First-principles data

Ga4S7Sn (space group Pc) was studied in DFT-r2SCAN, where its electronic permittivity equals 5.55, its ionic permittivity equals 8.40, its refractive index equals 2.36, its birefringence equals 0.111, its reflectance below the gap equals 0.163 and its electronic polarisability equals 40.5 Å³ per formula unit. Within DFT-HSE06, interstitial Sr in CaSnSr (space group Pnma) (remark: further charges may be stable) is found to have a transition level above valence band (+2/+1) of 0.64 eV, a transition level below conduction band (+2/+1) of 0.03 eV, a transition level above valence band (+1/0) of 0.67 eV and a transition level below conduction band (+1/0) of 0.00 eV. The (11-20) surface of CrCdO6I (space group P312) (5.1 Å film) was studied in DFT-PBEsol (remark: not the ground state), where its surface ionization energy equals 5.62 eV. a tetragonal Pt2Si(100)/β-BaCu4S3(011) Schottky contact was studied in r2SCAN+rVV10 with HSE06 band edges (remark: this method failed a lab check: a barrier's change between two metals on one substrate), where its electron barrier equals 0.39 eV and its hole barrier equals 0.47 eV. Within DD-RSH-CAM, an O-site vacancy in Fr3LuO8P2 (space group P-3m1) (Wyckoff 2d, x = 1/3, y = 2/3, z = 0.87) (remark: further charges may be stable) is found to have a transition level above valence band (+2/+1) of 3.18 eV, a transition level below conduction band (+2/+1) of 5.04 eV, a transition level above valence band (+1/0) of 4.50 eV and a transition level below conduction band (+1/0) of 3.72 eV. Within DFT-r2SCAN, MnC4N6 (space group Pnnm) is found to have a hole mass (along c) of 38 m_e. NiRu3Rh2 (space group P-1) was studied in DFT-r2SCAN, where its energy of formation equals 0.06 eV/atom. BaCaSb2Sn (space group Cmc2_1) (in the BaCaZnSb2 lattice) was studied in SevenNet-0 (machine-learned potential), where its lowest optical phonon at the zone centre (negative if imaginary) equals 32.16 cm⁻¹. Within HSE06 + SOC, the In0.3125Ga0.6875As0.1875Sb0.8125/AlxGa1−xSb (x = 0.75) heterojunction, (001) orientation, at the in-plane lattice constant of GaSb is found to have an electron barrier from the first layer into the second of 0.774 eV, a hole barrier from the first layer into the second of 0.284 eV, a theoretical first layer's gap of 0.292 eV and a theoretical second layer's gap of 1.35 eV. Within DFT-r2SCAN, RaVSeO6 (space group P312) (at 6 GPa) is found to have a volume of 13.7 Å³/atom. Cu4P (space group I-42m) was studied in DFT-r2SCAN, where its nearest neighbours (Cu–P) equals 2.28 Å. Hf2O6Te (space group P2_1/c) was studied in r2SCAN+rVV10, where its volume equals 12.7 Å³/atom. Within r2SCAN+rVV10, BiCsHgTe3 (space group Cmcm) is found to have a field gradient Vzz (Cs) of 3.19 ×10²¹ V/m², a field gradient's asymmetry (Cs) of 0.09, a quadrupole coupling size (Cs) of 0.265 MHz, a highest NQR line (Cs) of 0.057 MHz, a field gradient Vzz (Bi) of 13.0 ×10²¹ V/m² and a field gradient's asymmetry (Bi) of 0.18. Al2Ga2N5Sc (space group R3m) ((0001) plane strained biaxially by +1%) was studied in HSE12, where its lowest optical phonon at the zone centre (negative if imaginary) equals 72.13 cm⁻¹. The (001) surface of MnSn5Se6 (space group C2/m) (ending in half a plane of Sn over Se) was studied in r2SCAN+rVV10, where its outer atoms move out from slab middle (Sn) equals -0.29 Å. Within DFT-r2SCAN, BaCuSn2 (space group Cmcm) is found to have a mean Bader charge (Ba) of 1.24 e, a mean Bader charge (Cu) of -0.37 e and a mean Bader charge (Sn) of -0.43 e. In2Sr3 (space group C2/c) was studied in DFT-r2SCAN, where its elastic constant (C46) equals 1.3 GPa. Within r2SCAN+rVV10, orthorhombic ZrSi(111) deposited on cubic ZrO2(111) is found to have a shortest distance across of 1.80 Å and an interface dipole of 0.48 eV. The (001) surface of Hf3AlN (space group Cmcm) (ending in HfAl over Hf) was studied in DFT-r2SCAN, where its work function equals 3.93 eV. When Sn3N4 (γ, spinel, Fd-3m) is measured, the bulk modulus is 149 GPa (equation of state). Within DFT-PBEsol, β-Sn3N4 (space group P63/m) is found to have a bulk modulus of 115 GPa. NbPt9Cu2 (space group P4/mmm) was studied in DFT-r2SCAN, where its states at the Fermi level per eV per atom of its element (Nb 4d) equals 0.99, its states at the Fermi level per eV per atom of its element (Pt 5d) equals 0.99 and its states at the Fermi level per eV per atom of its element (Cu 3d) equals 0.51. Within DFT-r2SCAN, AuSnV2 (space group I4/mmm) is found to have a resistivity times mean free path along worst axis of 21.0 ×10⁻¹⁶ Ω m². NaS2Y (space group R-3m) was studied in DFT-r2SCAN, where its theoretical least direct gap equals 3.54 eV. D022 Al3Nb (space group I4/mmm) was studied in DFT-PBEsol, where its volume equals 15.7 Å³/atom.